Simulation summary

r2SCAN run on SnRu2Y2 in Immm finished: Fermi-level density of states g(EF) in the presence of SOC = 0.67 per eV per atom
r2SCAN run on AlPtLaSi2 in I4mm finished: Fermi-level density of states g(EF) in the presence of SOC = 0.34 per eV per atom, binding energy per atom relative to free atoms (SOC included) = 5.25 eV per atom
r2SCAN run on Ir9RhMn2 in P4/mmm finished: Fermi-level density of states g(EF) in the presence of SOC = 0.88 per eV per atom, binding energy per atom relative to free atoms (SOC included) = 5.93 eV per atom
r2SCAN+rVV10 run on RhCoTe4 in P2/m finished: Fermi-level density of states g(EF) in the presence of SOC = 0.47 per eV per atom
r2SCAN run on Zn2Pd4HfMg in P4/mmm finished: Fermi-level density of states g(EF) in the presence of SOC = 0.43 per eV per atom
r2SCAN run on ZnNi2Ta in P4/mmm finished: Fermi-level density of states g(EF) in the presence of SOC = 0.55 per eV per atom, binding energy per atom relative to free atoms (SOC included) = 4.76 eV per atom
r2SCAN run on SnPdNiZr in F-43m finished: Fermi-level density of states g(EF) in the presence of SOC = 0.46 per eV per atom
r2SCAN run on ZnTiHf in I4mm finished: Fermi-level density of states g(EF) in the presence of SOC = 0.80 per eV per atom, binding energy per atom relative to free atoms (SOC included) = 4.23 eV per atom
r2SCAN run on Ga6Pt4Sr in P-6m2 finished: Fermi-level density of states g(EF) in the presence of SOC = 0.37 per eV per atom
r2SCAN run on C15 HfCo2 in Fd-3m finished: Fermi-level density of states g(EF) in the presence of SOC = 0.45 per eV per atom, binding energy per atom relative to free atoms (SOC included) = 5.37 eV per atom
r2SCAN run on AuPd4Cr in Pmmm finished: Fermi-level density of states g(EF) in the presence of SOC = 1.00 per eV per atom
r2SCAN run on Ir4RuY5 in P4/mmm finished: Fermi-level density of states g(EF) in the presence of SOC = 0.33 per eV per atom, binding energy per atom relative to free atoms (SOC included) = 5.94 eV per atom
r2SCAN+rVV10 run on UNa8O6 in R-3 finished: Fermi-level density of states g(EF) in the presence of SOC = 0.18 per eV per atom
r2SCAN+rVV10 run on Bi2Y4Sb in I-42d finished: Fermi-level density of states g(EF) in the presence of SOC = 0.41 per eV per atom
r2SCAN+rVV10 run on SnZn3Sb3 in R-3 finished: Fermi-level density of states g(EF) in the presence of SOC = 0.29 per eV per atom
r2SCAN+rVV10 run on Bi4La5Te in Immm finished: Fermi-level density of states g(EF) in the presence of SOC = 0.31 per eV per atom
r2SCAN run on Pd7HfSb2 in I4/mmm finished: Fermi-level density of states g(EF) in the presence of SOC = 0.30 per eV per atom
r2SCAN run on AgIrYCa in P4mm finished: Fermi-level density of states g(EF) in the presence of SOC = 0.57 per eV per atom
r2SCAN run on Al3InPt4La2 in P-4m2 finished: Fermi-level density of states g(EF) in the presence of SOC = 0.63 per eV per atom
r2SCAN run on Sn12Co4Y in Im-3 finished: Fermi-level density of states g(EF) in the presence of SOC = 0.53 per eV per atom
r2SCAN run on Rb2PbRh3F12 in R-3m finished: Fermi-level density of states g(EF) in the presence of SOC = 0.22 per eV per atom
r2SCAN run on SnGa3Pt2Ba2 in Cm finished: Fermi-level density of states g(EF) in the presence of SOC = 0.51 per eV per atom
r2SCAN run on Ir5Mg2Si3 in Cmc21 finished: Fermi-level density of states g(EF) in the presence of SOC = 0.37 per eV per atom, binding energy per atom relative to free atoms (SOC included) = 5.53 eV per atom
r2SCAN run on Sn2Ti4N in I4/mmm finished: Fermi-level density of states g(EF) in the presence of SOC = 0.74 per eV per atom
r2SCAN run on Au3NaGe in Pa-3 finished: Fermi-level density of states g(EF) in the presence of SOC = 0.12 per eV per atom
r2SCAN run on SnAg2Ba2 in C2/c finished: Fermi-level density of states g(EF) in the presence of SOC = 0.10 per eV per atom
r2SCAN+rVV10 run on InSbTe4 in C2/m finished: Fermi-level density of states g(EF) in the presence of SOC = 0.46 per eV per atom
r2SCAN+rVV10 run on YbPSe4 in P-1 finished: Fermi-level density of states g(EF) in the presence of SOC = 0.57 per eV per atom
r2SCAN run on Pd4BBi in C2/c finished: Fermi-level density of states g(EF) in the presence of SOC = 0.32 per eV per atom
r2SCAN run on ThNiPH in P4/nmm finished: Fermi-level density of states g(EF) in the presence of SOC = 0.09 per eV per atom
r2SCAN run on Au4Cu5Mn in C2/m finished: Fermi-level density of states g(EF) in the presence of SOC = 0.29 per eV per atom
r2SCAN run on ZnAuSr2N in P21/m finished: Fermi-level density of states g(EF) in the presence of SOC = 0.36 per eV per atom